Within r2SCAN meta-GGA, KHf4Ta2N9 (space group C2/m) is found to have a cell volume V of 500.5 Å³ and a number of formula units Z of 2.
YSc2Ge (space group P4/mmm, No. 123) was studied in r2SCAN meta-GGA, where its unit cell volume equals 1889 Å³ and its number of atoms in the cell equals 80.
Sb8Te3 (space group R-3m, No. 166) was studied in rev-vdW-DF2, where its unit cell volume (hexagonal axes) equals 1053 Å³ and its number of formula units Z equals 3.
TiWNi2Si2 (space group P2_1/m, No. 11) was studied in DFT (PBEsol), where its unit cell volume equals 151.3 Å³, its number of formula units Z equals 2 and its volume per atom equals 12.61 Å³.
Within r2SCAN+U, monoclinic lanthanum niobate is found to have a unit cell volume (Z = 4) of 335.8 Å³.
Within r2SCAN meta-GGA, body-centered cubic potassium metal is found to have a conventional cell volume of 152.0 Å³ and a number of atoms in the cell of 2.
La2CuAu3 (space group Imm2, No. 44) was studied in r2SCAN meta-GGA, where its cell volume equals 282.2 Å³ and its number of atoms in the cell equals 12.
K2CO3 (space group P21/c) was studied in DFT (PBEsol), where its unit cell volume equals 376.7 Å³ and its number of atoms in the cell equals 24.
Within HSE06+D3(BJ), CoRh3O8 (space group R-3m, No. 166) (remark: doubtful) is found to have a unit cell volume (hexagonal axes, 36 atoms) of 392.5 Å³.
H2ZrMoO6 (space group R-3, No. 148) was studied in r2SCAN meta-GGA, where its volume of the conventional unit cell (hexagonal axes) equals 272.6 Å³ and its number of atoms in the cell equals 30.
Within r2SCAN meta-GGA, MgBe3Te4 (space group P-43m, No. 215) is found to have a unit-cell volume of 202.7 Å³, a number of formula units Z of 1 and a volume per atom of 25.34 Å³.
V2CS2 (space group P-3m1, No. 164) was studied in r2SCAN meta-GGA, where its conventional cell volume (Z = 1) equals 70.45 Å³.